DFT results

With r2SCAN+U, we obtain for LaMnO4 (space group P21/c) a modulus of elasticity in shear of 42.0 GPa, a modulus of elasticity of 111 GPa, a Poisson ratio (ν) of 0.32, a density of 5.21 g/cm3, a bulk modulus of elasticity of 103 GPa and an A^U of 0.93.
Calculations on CdP2H (space group P21/c) with r2SCAN yield a modulus of elasticity in shear of 22 GPa and a modulus of elasticity of 56 GPa.
With r2SCAN+rVV10, we obtain for spinel CdDy2S4 a modulus of elasticity in shear of 23.5 GPa, a modulus of elasticity of 63.5 GPa, a Poisson ratio (ν) of 0.35, a density of 5.36 g/cm3, a bulk modulus of elasticity of 71.6 GPa and an A^U of 0.57. Experiment gives it a density of 5.28 g/cm³ (spinel, X-ray density).
Calculations on WAgSr2O6 (space group C2/m) with r2SCAN yield a modulus of elasticity in shear of 36.6 GPa, a modulus of elasticity of 99.0 GPa, a Poisson ratio (ν) of 0.35, a density of 6.78 g/cm3, a bulk modulus of elasticity of 102 GPa and an A^U of 1.7.
With r2SCAN+rVV10, we obtain for Hg3As4O12Cl2 (space group P-1) a modulus of elasticity in shear of 26.5 GPa and a modulus of elasticity of 66 GPa.
With r2SCAN, we obtain for RhBa4SbO8 (space group Cmmm) a modulus of elasticity in shear of 57.6 GPa, a modulus of elasticity of 148 GPa, a Poisson ratio (ν) of 0.28, a density of 6.78 g/cm3, a bulk modulus of elasticity of 112 GPa and an A^U of 0.47.
Calculations on ZnCd2MgTe4 (space group I-4) with r2SCAN yield a modulus of elasticity in shear of 16 GPa and a modulus of elasticity of 43 GPa.
With r2SCAN, we obtain for HgAg2SiS4 (space group Pmn21) a modulus of elasticity in shear of 15.7 GPa, a modulus of elasticity of 43.2 GPa, a Poisson ratio (ν) of 0.38, a density of 5.31 g/cm3, a bulk modulus of elasticity of 59.8 GPa and an A^U of 0.36.
With r2SCAN, we obtain for Pd3La2Ge2 (space group C2/m) a modulus of elasticity in shear of 33.3 GPa, a modulus of elasticity of 89.7 GPa, a Poisson ratio (ν) of 0.35, a density of 8.51 g/cm3, a bulk modulus of elasticity of 96.7 GPa and an A^U of 0.93.
Calculations on Rh2Th5 (space group C2/c) with r2SCAN yield a modulus of elasticity in shear of 25 GPa and a modulus of elasticity of 68 GPa.
With r2SCAN, we obtain for Zn8AgCu2 (space group C2/m) a modulus of elasticity in shear of 36.6 GPa, a modulus of elasticity of 98.8 GPa, a Poisson ratio (ν) of 0.35, a density of 8.38 g/cm3, a bulk modulus of elasticity of 110 GPa and an A^U of 3.2.
Calculations on AlZn4Y5 (space group P4/mmm) with r2SCAN yield a modulus of elasticity in shear of 40.8 GPa, a modulus of elasticity of 101 GPa, a Poisson ratio (ν) of 0.24, a density of 5.33 g/cm3, a bulk modulus of elasticity of 65.9 GPa and an A^U of 0.71.
With r2SCAN, we obtain for AlTi3N4 (space group Pm-3m) a modulus of elasticity in shear of 200 GPa and a modulus of elasticity of 487 GPa.
Calculations on InZr3N (space group Cmcm) with r2SCAN yield a modulus of elasticity in shear of 78.6 GPa, a modulus of elasticity of 197 GPa, a Poisson ratio (ν) of 0.26, a density of 7.21 g/cm3, a bulk modulus of elasticity of 132 GPa and an A^U of 0.34.
Calculations on indium tribromide (space group R-3m) with r2SCAN yield a modulus of elasticity in shear of 3 GPa and a modulus of elasticity of 9 GPa.
With r2SCAN+rVV10, we obtain for ordered In0.125Ga0.875N (space group Cm) a modulus of elasticity in shear of 102 GPa and a modulus of elasticity of 259 GPa.
With r2SCAN, we obtain for Ca2RhPdN (space group P4/mmm) a modulus of elasticity in shear of 35.2 GPa, a modulus of elasticity of 93.1 GPa, a Poisson ratio (ν) of 0.32, a density of 5.46 g/cm3, a bulk modulus of elasticity of 75.6 GPa and an A^U of 4.2.
Calculations on ScCuZnAl (space group F-43m) with r2SCAN yield a modulus of elasticity in shear of 56.0 GPa, a modulus of elasticity of 143 GPa, a Poisson ratio (ν) of 0.28, a density of 5.47 g/cm3, a bulk modulus of elasticity of 107 GPa and an A^U of 0.99.
With r2SCAN+rVV10, we obtain for GdNO5H2 (space group P21) a modulus of elasticity in shear of 33.0 GPa, a modulus of elasticity of 83.5 GPa, a Poisson ratio (ν) of 0.26, a density of 4.77 g/cm3, a bulk modulus of elasticity of 55.7 GPa and an A^U of 0.83.
With r2SCAN+rVV10, we obtain for ThK5F9 (space group Cmc21) a modulus of elasticity in shear of 17 GPa and a modulus of elasticity of 44 GPa.
With r2SCAN, we obtain for NpYRb2O6 (space group Fm-3m) a modulus of elasticity in shear of 64.5 GPa, a modulus of elasticity of 163 GPa, a Poisson ratio (ν) of 0.26, a density of 6.20 g/cm3, a bulk modulus of elasticity of 113 GPa and an A^U of 0.33.
Calculations on Sr3Ca3As4P2 (space group P-62m) with r2SCAN+rVV10 yield a modulus of elasticity in shear of 30.1 GPa, a modulus of elasticity of 75.2 GPa, a Poisson ratio (ν) of 0.25, a density of 3.74 g/cm3, a bulk modulus of elasticity of 49.9 GPa and an A^U of 0.04.
Calculations on Li2SrNb2O7 (space group I4/mmm) with r2SCAN yield a modulus of elasticity in shear of 74.5 GPa, a modulus of elasticity of 184 GPa, a Poisson ratio (ν) of 0.23, a density of 4.70 g/cm3, a bulk modulus of elasticity of 92.1 GPa and an A^U of 1.4.
With r2SCAN+rVV10, we obtain for Sc8ZrN6 (space group R-3) a modulus of elasticity in shear of 80 GPa and a modulus of elasticity of 200 GPa.
With r2SCAN, we obtain for defect chalcopyrite zinc indium selenide a modulus of elasticity in shear of 19 GPa and a modulus of elasticity of 49 GPa.
With r2SCAN, we obtain for Ni2SrP2 (space group I4/mmm) a modulus of elasticity in shear of 43.2 GPa, a modulus of elasticity of 110 GPa, a Poisson ratio (ν) of 0.27, a density of 5.28 g/cm3, a bulk modulus of elasticity of 78.0 GPa and an A^U of 1.0.
Calculations on Ga2Pt3Sc (space group P63/mmc) with r2SCAN yield a modulus of elasticity in shear of 65.4 GPa, a modulus of elasticity of 174 GPa, a Poisson ratio (ν) of 0.33, a density of 13.3 g/cm3, a bulk modulus of elasticity of 169 GPa and an A^U of 0.10.
Calculations on Ti3Mg2O8 (space group C2/m) with r2SCAN yield a modulus of elasticity in shear of 45.3 GPa, a modulus of elasticity of 124 GPa, a Poisson ratio (ν) of 0.37, a density of 3.77 g/cm3, a bulk modulus of elasticity of 153 GPa and an A^U of 9.1.
Calculations on Be2La3B4 (space group P-3m1) with r2SCAN+rVV10 yield a modulus of elasticity in shear of 35 GPa and a modulus of elasticity of 94 GPa.
With r2SCAN, we obtain for OsGa2 (space group Fddd) a modulus of elasticity in shear of 108 GPa, a modulus of elasticity of 275 GPa, a Poisson ratio (ν) of 0.27, a density of 12.9 g/cm3, a bulk modulus of elasticity of 197 GPa and an A^U of 0.29.
With r2SCAN, we obtain for La3Si2O8Cl (space group C2/c) a modulus of elasticity in shear of 44.9 GPa, a modulus of elasticity of 118 GPa, a Poisson ratio (ν) of 0.32, a density of 5.08 g/cm3, a bulk modulus of elasticity of 106 GPa and an A^U of 0.26.
Calculations on CuRhNd (space group Imma) with r2SCAN yield a modulus of elasticity in shear of 36 GPa and a modulus of elasticity of 99 GPa.